First-principles data

| formula | space group | system | theory | remark | result | experiment |
|---|---|---|---|---|---|---|
| Sr3MoN4 | Pbca | - | hybrid DFT (HSE06) | - | net moment 0.00 μB/atom | - |
| Li4CuNCl2 | Immm | - | MACE-MPA-0+D3(BJ) (machine-learned potential) | - | shear modulus (Hill average) 23.09 GPa; Young's modulus (Hill average) 57.80 GPa; highest zone-centre vibration of the computed cell 780.6 cm⁻¹; Poisson's ratio (Hill average) 0.252; longitudinal speed of sound in a polycrystal 5.345 km/s; transverse speed of sound in a polycrystal 3.080 km/s | - |
| Ca3Pt4Si4 | Immm | (011) face, terminated by half a layer of Ca over Ca and Pt | DFT (r2SCAN) | - | surface energy 1.03 J/m2 | - |
| RbW30Mo12Bi4 | P4/mmm | - | DFT (r2SCAN) | - | energy of formation 0.03 eV/atom | - |
| RbSiH2 | C2 | biaxial ε_∥ = +2%, (100) plane | r2SCAN+D3(BJ)-ATM | - | static permittivity 5.4 | - |
| Au3Zn2Al | Cmmm | at p = 10 GPa | DFT (r2SCAN) | - | computed band gap 0.00 eV | - |
| Ni4GeSi | P4/mmm | - | PBEsol+SOC | - | density of states within about 0.2 eV of the Fermi level 0.399 states/eV per atom | - |
| Zr10MnSb5 | I422 | - | DFT (r2SCAN) | - | field gradient Vzz (Mn) 4.62 ×10²¹ V/m²; field gradient's asymmetry (Mn) 0.00; quadrupole coupling size (Mn) 36.9 MHz; highest NQR line (Mn) 11.1 MHz | - |
| K3MnF6 | P2_1/c | - | r2SCAN+U | - | elastic constant (C44) 15.5 GPa; elastic constant (C55) 8.1 GPa; elastic constant (C66) 19.4 GPa; elastic constant (C15) -6.0 GPa; elastic constant (C25) 2.2 GPa; elastic constant (C35) 2.1 GPa | - |
| ScAgAu2Zn2 | P-3m1 | - | DFT (r2SCAN) | - | permittivity at 633 nm (ε1) -10; permittivity at 633 nm (ε2) 13 | - |
| PrSF | P4/nmm | - | DFT (r2SCAN) | 4f levels left out | energy above hull 0.0 meV/atom; density 5.75 g/cm³ | density = 5.97 g/cm³ (tetragonal PbFCl type, X-ray density) |
| As2Te3 (001) covered by Nb5Te4 (100) | - | - | r2SCAN+rVV10 with HSE06 band edges | this method failed a lab check: a barrier's change between two metals on one substrate | electron barrier 0.31 eV; hole barrier 0.36 eV | - |
| Rb2Li14Pb3O14 | Immm | Al_Pb, Wyck. 2c, x/a = 0.5, y/b = 0.5, z/c = 0 | r2SCAN with HSE06 band edges | - | unpaired electrons (charge +2) 1; unpaired electrons (charge +1) 0.00; unpaired electrons (charge 0) 1; unpaired electrons (charge -1) 0.00 | - |
| AuCuS | Cmcm | - | DFT (PBEsol) | - | lattice constant a 3.880 Å; lattice constant b 6.981 Å; lattice constant c 7.928 Å; density 9.050 g/cm³; mean distance to the nearest neighbour 2.292 Å | - |
| 3R-MoTe2 | - | temperature: 300 K | r2SCAN+rVV10 | - | median speed (heat carriers along the worst direction) 0.88 km/s; median lifetime (heat carriers along the worst direction) 110 ps | - |
| cubic Laves phase UMn2 | - | - | DFT (r2SCAN) | metallic, and in good metals electrons carry most of the heat | bulk over shear modulus 1.03; longitudinal sound speed 3.63 km/s; transverse sound speed 2.36 km/s; mean sound speed 2.59 km/s; Debye temperature 304 K; minimum lattice thermal conductivity 0.72 W/(m K) | - |
| Cu3Se2 | R32 | on the lattice of Pd3Se2 | N12 | - | computed band gap 0.00 eV | - |
| La2PdGe3 | Imm2 | - | DFT (r2SCAN) | - | states at the Fermi level 0.38 per eV per atom | - |
| Lu | R-3m | - | DFT (r2SCAN) | - | colour CIELAB (L*) 77; colour CIELAB (a*) 1; colour CIELAB (b*) 1; colour CIELAB (C*) 2 | - |
| AlF3 (01-12)/SnO2 (100) heterostructure | - | - | r2SCAN+rVV10 with HSE06 band edges | - | valence offset (film less substrate) -2.33 eV; conduction offset (film less substrate) 5.57 eV | - |
| LuGaAl2O6 | R3m | - | DFT (r2SCAN) | - | hole mass (harmonic mean over directions) 1.218 m_e | - |
| CoNiPt2 | Pmm2 | - | EAM (force field) | - | bulk modulus 224 GPa | - |
| Li2SrNbF8 | I-4 | - | DFT (r2SCAN) | - | site moments (Nb) 0.56 μB | - |
| Bi2O2S | P-3m1 | +2% biaxial strain in the (0001) plane, other dimensions held | AM05 | - | lowest optical phonon at the zone centre (negative if imaginary) 63.09 cm⁻¹ | - |
| La8YMg2 | C2/m | - | DFT (r2SCAN) | - | electrons per atom (filled shells, La 5d) 2.4; band centre from the Fermi level (filled shells, La 5d) -0.93 eV; electrons per atom (filled shells, La 4f) 0.1; band centre from the Fermi level (filled shells, La 4f) -0.57 eV; electrons per atom (filled shells, Y 4d) 1.7; band centre from the Fermi level (filled shells, Y 4d) -0.85 eV | - |
| MnFeCo2 | P4/mmm | - | DFT (PBEsol) | - | current weighted mean free path at 300 K 19 nm; currents spin polarisation towards the majority 45 % | - |
| Pd5SnTe | P4/mmm | - | DFT (r2SCAN) | - | nearest neighbours (Pd–Te) 2.69 Å; nearest neighbours (Pd–Pd) 2.80 Å; nearest neighbours (Pd–Sn) 2.80 Å | - |
| AgBi3O6 | Cmc21 | - | hybrid DFT (HSE06) | - | computed band gap with spin-orbit coupling 0.00 eV | - |
| Cs2SiS3 | C2/m | - | r2SCAN+rVV10 | - | nearest neighbours (Si–S) 2.07 Å; nearest neighbours (Cs–S) 3.44 Å | - |
| BaAu9In2 | R-3m | - | DFT (r2SCAN) | - | states at Fermi level with spin-orbit coupling 0.37 per eV per atom | - |
| La8RuZn2 | C2/m | - | DFT (r2SCAN) | - | interband ε2 (3 eV) 11; interband ε2 (5 eV) 4.9 | - |
| Sb (0001) on β-gallia-type Ga2O3 (010) | - | - | r2SCAN+rVV10 with HSE06 band edges | - | electron barrier 1.53 eV | - |